Computed values

Formula, Symmetry, Theory, Result
Rh₆CuGa₅, "Cmmm, no. 65", DFT (r2SCAN), conventional cell volume (Z = 2) 320.2 Å³; volume per atom 13.34 Å³
ZnThO₃, "Pnma, no. 62", DFT (r2SCAN), conventional cell volume 250.8 Å³; number of atoms in the cell 20; volume per atom 12.54 Å³
HgMn₄Br₈, "R-3m, no. 166", r2SCAN+U+rVV10, conventional cell volume (hexagonal axes) 1376 Å³; number of atoms in the cell 39
Cs₃Sc₆S₁₀, "Pm, no. 6", r2SCAN+rVV10, conventional cell volume (Z = 1) 474.8 Å³
HfTh₃Pd₁₂, "P-3m1, no. 164", DFT (r2SCAN), conventional cell volume 284.6 Å³; number of atoms in the cell 16
CaLaAgCu, F-43m, DFT (r2SCAN), conventional cell volume (16 atoms) 396.9 Å³; volume per atom 24.80 Å³
ordered SrS₀.₂₅Se₀.₇₅, "Cmmm, no. 65", TM, conventional cell volume 473.0 Å³; number of atoms in the cell 16
HgAl2Te4, I-4, HSEsol, conventional cell volume (14 atoms) 441.4 Å³; volume per atom 31.53 Å³
xenon dibromide, "P2₁/c, no. 14", r2SCAN+rVV10, conventional cell volume 2008 Å³; number of formula units Z 16
CdZn₂SeTe₂, "Imm2, no. 44", Stillinger-Weber (force field), conventional cell volume 337.3 Å³; number of formula units Z 2
VGeS₄, "I4₁md, no. 109", BEEF-vdW, conventional cell volume (Z = 4) 472.4 Å³
Pt₂ZnGa, "P4/mmm, no. 123", DFT (r2SCAN), conventional cell volume 57.80 Å³; number of formula units Z 1
AcCdInO4, P21/c, DFT (r2SCAN), conventional cell volume 412.7 Å³; number of formula units Z 4
LiTaW₃Se₂S₆, "P6₃/mmc, no. 194", DFT (r2SCAN), conventional cell volume 489.8 Å³; number of atoms in the cell 26; volume per atom 18.84 Å³
MgLa₂TiO₆, "R-3, no. 148", DFT (LDA), "conventional cell volume (hexagonal axes, 30 atoms) 352.6 Å³; volume per atom 11.75 Å³"
Li2HOCl, Pnma, PBE+D3(BJ), conventional cell volume (Z = 4) 291.2 Å³
CdMo4S8, P63/mmc, DFT (r2SCAN), conventional cell volume 629.5 Å³; number of formula units Z 2
Ca₂CuIn, "P2₁/m, no. 11", DFT (r2SCAN), conventional cell volume 2135 Å³; number of formula units Z 20
Li₃MgScZrN₄, "Cm, no. 8", DFT (r2SCAN), conventional cell volume 208.0 Å³; number of atoms in the cell 20
Ta₂NbC₂N, "Cm, no. 8", HISS, conventional cell volume (24 atoms) 265.1 Å³
Mg₅Y, "Cmmm, no. 65", HSE12s, conventional cell volume 296.4 Å³; number of formula units Z 2; volume per atom 24.70 Å³
chalcopyrite ZnSnAs2, I-42d, MACE-MPA-0 (machine-learned potential), conventional cell volume 419.4 Å³; number of atoms in the cell 16; volume per atom 26.21 Å³
Cd₂OTe, "I-42d, no. 122", DFT (r2SCAN), conventional cell volume (16 atoms) 380.6 Å³
CaAl4Si2O10(OH)2, Cc, DFT (r2SCAN), conventional cell volume (84 atoms) 859.3 Å³